Calculated properties

CaAl2SiO6 [P2/c] | r2SCAN | nearest-neighbour Si–O distance 1.62 angstrom | nearest-neighbour Al–O distance 1.72 angstrom | nearest-neighbour Ca–O distance 2.39 angstrom
As2O2Cl6 [P2_1/c, #14] | r2SCAN+rVV10 | nearest-neighbour As–O distance 1.73 angstrom | nearest-neighbour As–Cl distance 2.13 angstrom
Mg2TiSn [P4/mmm] | r2SCAN | shortest Mg–Mg bond length 3.01 angstrom | nearest-neighbour Ti–Sn distance 3.01 angstrom
Y3Pd4Zn4 [Immm, #71] | r2SCAN | nearest-neighbour Pd–Zn distance 2.55 angstrom | nearest-neighbour Y–Pd distance 2.97 angstrom
SrMgCr2O8 [P-3m1, #164] | r2SCAN | nearest-neighbour Cr–O distance 1.62 angstrom | nearest-neighbour Mg–O distance 2.05 angstrom | nearest-neighbour Sr–O distance 2.62 angstrom
Ba8InGe2 [C2/m, #12] | r2SCAN | nearest-neighbour Ba–Ge distance 3.27 angstrom | nearest-neighbour Ba–In distance 3.56 angstrom
AgCr2S4 [Fd-3m] | r2SCAN | nearest-neighbour Cr–S distance 2.40 angstrom | nearest-neighbour Ag–S distance 2.44 angstrom
ZrPdZn [Cmcm, #63] | r2SCAN | shortest Zn–Zn bond length 2.64 angstrom | nearest-neighbour Pd–Zn distance 2.72 angstrom | nearest-neighbour Zr–Pd distance 2.77 angstrom
C10H10Cd2N4O10 [P2_1/c, #14] | r2SCAN+rVV10 | nearest-neighbour O–H distance 0.98 angstrom | nearest-neighbour N–H distance 1.02 angstrom | nearest-neighbour C–H distance 1.08 angstrom | nearest-neighbour C–O distance 1.26 angstrom | nearest-neighbour C–N distance 1.32 angstrom | shortest C–C bond length 1.37 angstrom
YAg4Al2 [I4/mmm, #139] | r2SCAN | shortest Al–Al bond length 2.68 angstrom | shortest Ag–Ag bond length 2.73 angstrom | nearest-neighbour Y–Ag distance 2.95 angstrom
Fe3Co2 [P4/mmm, #123] | r2SCAN | nearest-neighbour Fe–Co distance 2.45 angstrom | shortest Fe–Fe bond length 2.48 angstrom
GdOs2Al2B [P4/mmm, #123] | r2SCAN | nearest-neighbour Os–B distance 2.10 angstrom | nearest-neighbour Os–Al distance 2.54 angstrom | nearest-neighbour Gd–B distance 2.74 angstrom
Rb3Cd2NiF9 [P-3m1, #164] | r2SCAN+U | nearest-neighbour Ni–F distance 2.02 angstrom | nearest-neighbour Cd–F distance 2.20 angstrom | nearest-neighbour Rb–F distance 3.03 angstrom
In5SnSb3Te [P1, #1] | r2SCAN+rVV10 | nearest-neighbour In–Sn distance 2.77 angstrom | nearest-neighbour In–Sb distance 2.82 angstrom | nearest-neighbour In–Te distance 2.92 angstrom
Cu7V6O19 [P-1, #2] | r2SCAN+U | nearest-neighbour V–O distance 1.66 angstrom | nearest-neighbour Cu–O distance 1.99 angstrom
NaBaNpBr6 [P-31c] | r2SCAN+U | nearest-neighbour Np–Br distance 2.91 angstrom | nearest-neighbour Na–Br distance 2.96 angstrom | nearest-neighbour Ba–Br distance 3.24 angstrom